Calculated properties

compound; space group; method; result
Zr₃RhPd₂Al₃; P6̄2m, No. 189; PBEsol+DMFT; electronic heat capacity coefficient γ 16.308 mJ/(mol K²)
CaCdGe; P-62m; r²SCAN; "heat capacity at constant pressure at 300 K 74.1 J/(mol K); specific heat at 300 K 0.330 J/(g K)"
Co2MnSe4; C2/m; r²SCAN; "vibrational entropy (50 K) 19.6 J/(mol K); vibrational entropy (100 K) 72.1 J/(mol K); vibrational entropy (200 K) 163.8 J/(mol K); vibrational entropy (298 K) 227.5 J/(mol K); vibrational entropy (600 K) 345.8 J/(mol K); vibrational entropy (1000 K) 434.0 J/(mol K)"
Sr₄Au₇Sn₉; P4̄m2, No. 115; r²SCAN; "energy above hull 18 meV/atom; cohesive energy 3.57 eV/atom; states at Fermi level 0.34 per eV per atom; unenhanced Sommerfeld coefficient 16.0 mJ/(mol K²); density 9.02 g/cm³; formation energy with spin-orbit coupling -0.551 eV/atom"
BaLaNiBiO₆; Cm, No. 8; PBEsol+DMFT; electronic heat capacity coefficient γ 1.48 mJ/(mol K²)
HfZr₃W₈; R3m, No. 160; r²SCAN; "energy above hull 0.0 meV/atom; cohesive energy 7.41 eV/atom; states at Fermi level 0.40 per eV per atom; unenhanced Sommerfeld coefficient 11.2 mJ/(mol K²); density 14.44 g/cm³; formation energy with spin-orbit coupling -0.129 eV/atom"
Ba₈Pd₃Cu; R3̄m, No. 166; r2SCAN+rVV10; "energy above hull 27 meV/atom; cohesive energy 3.23 eV/atom; states at Fermi level 0.64 per eV per atom; unenhanced Sommerfeld coefficient 18.2 mJ/(mol K²); density 4.61 g/cm³"
V₁₂AlSn₃; Pmmm, No. 47; r²SCAN; "energy above hull 33 meV/atom; cohesive energy 4.49 eV/atom; states at Fermi level 0.64 per eV per atom; unenhanced Sommerfeld coefficient 24.3 mJ/(mol K²); density 6.69 g/cm³; formation energy with spin-orbit coupling -0.147 eV/atom"
VCu₂Au₈; C2/m, No. 12; r²SCAN; "energy above hull 52 meV/atom; cohesive energy 3.64 eV/atom; states at Fermi level 0.32 per eV per atom; unenhanced Sommerfeld coefficient 8.1 mJ/(mol K²); density 16.14 g/cm³; formation energy with spin-orbit coupling -0.031 eV/atom"
TaVO4; C2/m; r2SCAN+U; "isochoric heat capacity (50 K) 12.6 J/(mol K); isochoric heat capacity (100 K) 41.4 J/(mol K); isochoric heat capacity (200 K) 87.0 J/(mol K); isochoric heat capacity (298 K) 111.0 J/(mol K); isochoric heat capacity (600 K) 136.8 J/(mol K); isochoric heat capacity (1000 K) 144.6 J/(mol K)"
Sc5Pt2Ga5; C2/m; r²SCAN; "energy above hull 60 meV/atom; cohesive energy 4.68 eV/atom; states at Fermi level 0.48 per eV per atom; unenhanced Sommerfeld coefficient 13.7 mJ/(mol K²); density 7.25 g/cm³; formation energy with spin-orbit coupling -0.869 eV/atom"
EuCu2Ge2; I4/mmm; r²SCAN; "isochoric heat capacity (50 K) 45.5 J/(mol K); isochoric heat capacity (100 K) 88.5 J/(mol K); isochoric heat capacity (200 K) 113.5 J/(mol K); isochoric heat capacity (298 K) 119.5 J/(mol K); isochoric heat capacity (600 K) 123.5 J/(mol K); isochoric heat capacity (1000 K) 124.0 J/(mol K)"